DFT results

When Ca3PtAl3Ge2 [P-62m] is calculated with r2SCAN meta-GGA, the wavelength (dip in reflectance) is 450 nm and the reflectance (dip in reflectance) is 43 %.
When NiZnSi [P4/nmm] is calculated with r2SCAN meta-GGA, the wavelength (dip in reflectance) is 410 nm and the reflectance (dip in reflectance) is 35 %.
We ran r2SCAN+U on Sr2FeAlO6 [Fm-3m] and found that its wavelength (dip in reflectance) is 570 nm and its reflectance (dip in reflectance) is 32 %.
We ran r2SCAN meta-GGA on LiAcMgPt2 [I-4m2] and found that its wavelength (dip in reflectance) is 430 nm and its reflectance (dip in reflectance) is 42 %.
When Ba2Pd4Ge3Bi [P-4m2] is calculated with r2SCAN meta-GGA, the wavelength (dip in reflectance) is 450 nm and the reflectance (dip in reflectance) is 32 %.
When Hf4C2Sb [Cmcm] is calculated with r2SCAN meta-GGA, the wavelength (dip in reflectance) is 490 nm and the reflectance (dip in reflectance) is 38 %.
When TaVRu [I4mm] is calculated with r2SCAN meta-GGA, the wavelength (dip in reflectance) is 740 nm and the reflectance (dip in reflectance) is 55 %.
When Sr3Rh2P [R-3c] is calculated with r2SCAN meta-GGA, the wavelength (dip in reflectance) is 560 nm and the reflectance (dip in reflectance) is 38 %.
We ran r2SCAN meta-GGA on CaRhSn [Pnma] and found that its wavelength (dip in reflectance) is 490 nm and its reflectance (dip in reflectance) is 38 %.
We ran r2SCAN meta-GGA on Sr2CaPt4Sn3 [P-4m2] and found that its wavelength (dip in reflectance) is 440 nm and its reflectance (dip in reflectance) is 35 %.
When Zr3Al [Pm-3m] is calculated with r2SCAN meta-GGA, the wavelength (dip in reflectance) is 620 nm and the reflectance (dip in reflectance) is 52 %.
When Hf2Ir3Pt3 [Pmmm] is calculated with r2SCAN meta-GGA, the wavelength (dip in reflectance) is 550 nm and the reflectance (dip in reflectance) is 46 %.
We ran r2SCAN meta-GGA on LiEuGe2 [Pnma] and found that its wavelength (dip in reflectance) is 620 nm and its reflectance (dip in reflectance) is 36 %.
When Y3RhIr2Ga2Sn [Amm2] is calculated with r2SCAN meta-GGA, the wavelength (dip in reflectance) is 590 nm and the reflectance (dip in reflectance) is 42 %.
We ran r2SCAN meta-GGA on Y8Si11 [Imm2] and found that its wavelength (dip in reflectance) is 420 nm and its reflectance (dip in reflectance) is 44 %.
We ran r2SCAN meta-GGA on BaZnGaAl2 [I4mm] and found that its wavelength (dip in reflectance) is 460 nm and its reflectance (dip in reflectance) is 56 %.
We ran r2SCAN meta-GGA on Sr2Zn3In4Al [P-4m2] and found that its wavelength (dip in reflectance) is 520 nm and its reflectance (dip in reflectance) is 55 %.
We ran r2SCAN meta-GGA on CsCo2P2 [I4/mmm] and found that its wavelength (dip in reflectance) is 400 nm and its reflectance (dip in reflectance) is 30 %.
We ran r2SCAN meta-GGA on Mg2Ag3Zn2 [C2/m] and found that its wavelength (dip in reflectance) is 640 nm and its reflectance (dip in reflectance) is 65 %.
When WMoNi4 [Pmmm] is calculated with r2SCAN meta-GGA, the wavelength (dip in reflectance) is 610 nm and the reflectance (dip in reflectance) is 58 %.
When V4WFe5 [P4/mmm] is calculated with r2SCAN meta-GGA, the wavelength (dip in reflectance) is 560 nm and the reflectance (dip in reflectance) is 47 %.
When NdRhGe2 [Cmcm] is calculated with r2SCAN meta-GGA, the wavelength (dip in reflectance) is 430 nm and the reflectance (dip in reflectance) is 38 %.
We ran r2SCAN meta-GGA on CaLaMg2In2 [P-3m1] and found that its wavelength (dip in reflectance) is 650 nm and its reflectance (dip in reflectance) is 49 %.
We ran r2SCAN+rVV10 on SrLaY2Se4 [P2/m] and found that its wavelength (dip in reflectance) is 450 nm and its reflectance (dip in reflectance) is 5 %.
We ran r2SCAN meta-GGA on SrCu4Bi [F-43m] and found that its wavelength (dip in reflectance) is 600 nm and its reflectance (dip in reflectance) is 49 %.
When Ag4InAl2 [P3m1] is calculated with r2SCAN meta-GGA, the wavelength (dip in reflectance) is 740 nm and the reflectance (dip in reflectance) is 72 %.
We ran r2SCAN meta-GGA on Hf4Rh3Zn [I4/mmm] and found that its wavelength (dip in reflectance) is 420 nm and its reflectance (dip in reflectance) is 35 %.
We ran r2SCAN meta-GGA on YRh2B [P6222] and found that its wavelength (dip in reflectance) is 510 nm and its reflectance (dip in reflectance) is 47 %.
When PdInTe4 [C2/m] is calculated with r2SCAN+rVV10, the wavelength (dip in reflectance) is 480 nm and the reflectance (dip in reflectance) is 57 %.
When Hf4ZrN6 [Cmcm] is calculated with r2SCAN meta-GGA, the wavelength (dip in reflectance) is 560 nm and the reflectance (dip in reflectance) is 16 %.
We ran r2SCAN meta-GGA on Sc6ZnP2 [P-62m] and found that its wavelength (dip in reflectance) is 440 nm and its reflectance (dip in reflectance) is 32 %.
When Sc5Al2 [R-3m] is calculated with r2SCAN meta-GGA, the wavelength (dip in reflectance) is 720 nm and the reflectance (dip in reflectance) is 50 %.